DFT results

compound; symmetry; case; method; 4-phonon to total scattering rate ratio τ_4ph⁻¹/τ_tot⁻¹ for heat-carrying modes (phonon BTE, r2SCAN+U, 300 K) [%]; Λ50 (r2SCAN+U phonon BTE, 300 K) [nm]
PbCoGeO4; P63, no. 173; temperature: 300; r2SCAN+U; 21.7; 14.5